First-principles data

Within r2SCAN meta-GGA, CaF8Y2 (#123) is found to have a ΔE_hull of 80 meV atom⁻¹, a cohesive energy of the solid of 5.92 eV per atom and a ρ of 3.88 g/cm³.
Within r²SCAN+rVV10, Cl6NaOs (#84) is found to have an average net Bader charge per Na atom of 0.89 e, an average net Bader charge per Os atom of 1.73 e and an average net Bader charge per Cl atom of -0.44 e.